{"formula": "LiBSe2", "sg": "P3m1, trigonal", "xc": "LDA", "conventional cell volume [Å³]": 68.77, "number of atoms in the cell": 4, "volume per atom [Å³]": 17.19}
{"formula": "ScZnTlC2", "sg": "P-4m2, tetragonal", "xc": "MACE-MPA-0 (machine-learned potential)", "conventional cell volume [Å³]": 81.85, "number of atoms in the cell": 5}
{"formula": "KOCN", "sg": "R3m", "xc": "r²SCAN", "conventional cell volume (hexagonal axes) [Å³]": 237.5, "number of formula units Z": 3}
{"formula": "LiAlS2 (lithium aluminum disulfide)", "sg": "P2/m, monoclinic", "xc": "r²SCAN", "conventional cell volume [Å³]": 151.8, "number of atoms in the cell": 8, "volume per atom [Å³]": 18.98}